Simulation summary

Crystal	Space group	Case	experimental value	Method	Remark	Result
Mg₂Pt intermetallic	I4/mcm	at the lattice parameters of Mg₂Ni	-	DFT (PBEsol)	-	density of states within about 0.2 eV of the Fermi energy 0.246 states/eV per atom; ħω_p (directional average) 4.618 eV; unscreened plasma energy in the basal plane 4.909 eV; intraband plasma energy for polarisation parallel to the c axis 3.971 eV; product of resistivity and electron mean free path, averaged over directions 17.44 10⁻¹⁶ Ω m²; resistivity–mean free path product in the basal plane 15.69 10⁻¹⁶ Ω m²
NbNi2Al5	I4/mmm	(100) surface, 7.9 Å film	-	hybrid DFT (HSE06)	-	calculated E_gap 0.00 eV
Ti₂Co₃NiAl₆ intermetallic	I4mm	-	-	DFT (r2SCAN)	-	cell volume per atom 12.9 Å^3/atom
rubidium sodium magnesium arsenide (RbNaMg₂As₂)	P4mm	-	-	hybrid DFT (HSE06)	-	cell volume per atom 27.2 Å^3/atom
NiSbTe₃	C2/m	-	-	r²SCAN+rVV10	-	mean imaginary part of the interband dielectric function from 800 to 2500 nm 38
GeV3C3Sn	Amm2	-	-	HISS	-	density of states within about 0.2 eV of the Fermi energy 0.271 states/eV per atom
Sc2PtAl3	R-3m	-	-	DFT (r2SCAN)	-	avg. Bader charge (Sc) 1.47 e; avg. Bader charge (Pt) -3.61 e; avg. Bader charge (Al) 0.23 e
α-tellurium dioxide	-	Re_Te center, 1/8 substitution	-	DFT (r2SCAN)	doubtful: the result may have an error that comes from the set-up or the analysis	maximum site-projected spin moment 1.645 Bohr magnetons
scandium vanadium oxide (Sc₄V₂O₉)	P3̄c1	-	-	r²SCAN+U	-	nearest-neighbour V–O distance 2.00 angstrom; nearest-neighbour Sc–O distance 2.05 angstrom
strontium yttrium aluminum oxide (Sr₆Y₂Al₄O₁₅)	C2	V_O center, 4c lattice site at (0.07, 0.61, 0.69) in reduced coordinates	-	DD-RSH-CAM	further charges may be stable; From another starting structure this defect rearranged the whole cell, so a lower form exists, its energies are upper limits, and its levels may be wrong	charge-state transition level (+/2+) referenced to the VBM 4.16 eV; charge-state transition level (+/2+) under the CBM 3.31 eV; charge-state transition level (0/+) referenced to the VBM 4.88 eV; charge-state transition level (0/+) under the CBM 2.59 eV
Rh(NH₃)₃Cl₃ (triamminetrichlororhodium(III))	P2₁/m	-	Rh(NH3)3Cl3 (phase not stated): refractive index = 1.766 (least principal value)	r²SCAN+rVV10 shifted to the HSE06 gap	-	long-wavelength limit of the optical refractive index n∞ 1.81; high-frequency dielectric constant 3.29; 589 nm refractive index 1.85; long-wavelength birefringence 0.032; double refraction for 589 nm light 0.037; Vd 32
HfPt₉In₂ intermetallic	P4/mmm	-	-	DFT (r2SCAN)	metallic, and in good metals electrons carry most of the heat	Pugh's ratio B/G 2.79; longitudinal elastic wave velocity (vl) 4.25 km s⁻¹; shear-wave speed cs 2.09 km s⁻¹; mean acoustic wave velocity 2.35 km s⁻¹; Debye temperature 277 K; κL,min 0.73 W/(m K)
Li2CeBiS4	P2/m	-	-	DFT (r2SCAN)	-	effective DOS Nv (T = 300 K) 1.4e+21 per cm³; ΔE to next VB (same spin) 1.41 eV; energy separation between the spin-up and spin-down valence-band maxima 1.42 eV
(210)-oriented KSrTiRuO₆ surface	Pmmm	-	-	DFT (r2SCAN)	may be polar	surface energy per unit area 1.15 J/m2
orthorhombic germanium monosulfide	Pnma	+5.4% shear, axes [010] and [001]	unstrained GeS (Pnma): refractive index = 3.267 (at 589 nm)	HLE16	-	energy at which optical absorption first reaches 10 per micrometre 2.469 eV; R at 589 nm 31.71 %; 589 nm refractive index 3.577; 193 nm refractive index 1.580; Im(ñ) at 193 nm 2.580
aluminum titanium vanadium oxide (AlTi₂VO₆)	P1	-	-	r²SCAN+U	-	per-atom electron population of the occupied O(2p) states 5.0; centroid of the occupied O 2p PDOS (E_VBM = 0) -5.36 eV
amorphous Ge₁₆Si₄₄Te₁₄Se₂₆	-	-	-	r²SCAN+rVV10	a learned potential made the glass	ρ 3.90 g/cm^3
SrTiO₃ (strontium titanate)	Imma	positive charge carriers (holes)	-	r²SCAN + spin-orbit coupling	-	Seebeck coefficient S at T = 900 K and doping concentration 1e+18 cm⁻³ 852 μV K⁻¹; Seebeck coefficient S at T = 900 K and doping concentration 1e+19 cm⁻³ 653 μV K⁻¹; Seebeck coefficient S at T = 900 K and doping concentration 1e+20 cm⁻³ 455 μV K⁻¹; Seebeck coefficient S at T = 900 K and doping concentration 1e+21 cm⁻³ 257 μV K⁻¹
Nb2MoSn	P42/mmc	-	-	PBEsol + spin-orbit coupling	-	superconducting gap parameter Δ 0.096 meV; London penetration depth λL 110 nm; SC coherence length (ξ) 410 nm; phonon-enhanced Sommerfeld coefficient 6.5 mJ/(K² mol of formula units); electronic density of states N(EF) for both spin directions 0.48 per eV per atom; Drude plasma energy 2.2 eV
UNi₂ intermetallic	P6₃/mmc	-	-	DFT (r2SCAN)	-	incompressibility 147 GPa
Eu(NO₃)₃	P2₁/c	-	-	r²SCAN+rVV10 shifted to the HSE06 gap	-	photon energy hν at the 1 per micron onset of direct absorption 2.84 eV; calculated onset energy in excess of the band gap Eg 0.02 eV; photon energy hν at the 10 per micron onset of direct absorption 3.26 eV; direct optical absorption coefficient α at λ = 589 nm 0.00 per μm; ideal PCE at 0.5 μm absorber thickness (direct transitions only) 6.4 %
hafnium zirconium tungsten nitride (HfZr₄WN₆)	P3m1	-	-	WC	doubtful: it includes the strain energy of another functional's geometry	formation enthalpy -1.79 eV/atom
PtNi2Al	I-4m2	-	-	DFT (r2SCAN)	doubtful	lowest Γ-point phonon frequency excluding acoustic modes (imaginary reported as negative) -223.3 cm-1
EuAgIn intermetallic	Imm2	-	-	DFT (r2SCAN)	-	avg. Bader charge (Eu) 1.28 e; avg. Bader charge (Ag) -0.76 e; avg. Bader charge (In) -0.52 e
MoRh₄Pt₃ intermetallic	I4/mmm	-	-	DFT (r2SCAN)	-	maximum ρλ over the transport axes 12.3 ×10⁻¹⁶ Ω m²
La₂Ag₃Al₄Sn intermetallic	P4̄m2	-	-	DFT (r2SCAN)	-	density of states at the Fermi level 0.37 per eV per atom
TiIr2Ga	I4/mmm	-	-	PET-MAD-S 1.6 (machine-learned potential)	-	c44 111.5 GPa; Poisson's ratio (Hill) 0.284; aggregate compressional wave velocity VP 5.030 km s⁻¹; shear sound speed (polycrystalline) 2.765 km s⁻¹; θD^el 377.4 K
Ca2Ni	Cmcm	-	-	DFT (r2SCAN)	-	cell volume per atom 28.3 Å^3/atom
Ba₂PtIn₆ intermetallic	P3̄m1	-	-	DFT (r2SCAN)	-	formation enthalpy -0.55 eV/atom
Hf2GeSeS4	P21/m	-	-	hybrid DFT (HSE06)	-	calculated E_gap 1.04 eV
orthorhombic zinc silicon nitride	Pna2₁	biaxially strained by -0.5% in the (001) plane	ZnSiN2 (Pna21): refractive index = 2.205 (film, at 676.4 nm, along c, TE max guided mode, assumed to be n_z)	r²SCAN+D3(BJ)	-	lowest Γ-point phonon frequency excluding acoustic modes (imaginary reported as negative) 146.9 cm-1; one-third of the trace of the high-frequency dielectric tensor 4.769; n∞ (orientational average) 2.184
hafnium rhodium antimonide (HfRh₈Sb₂)	Immm	-	-	DFT (r2SCAN)	-	Fermi-level DOS projected onto Hf 5d orbitals (per eV per Hf atom) 0.16; Fermi-level DOS projected onto Rh 4d orbitals (per eV per Rh atom) 0.82; Fermi-level DOS projected onto Sb 5s orbitals (per eV per Sb atom) 0.018; Fermi-level DOS projected onto Sb 5p orbitals (per eV per Sb atom) 0.17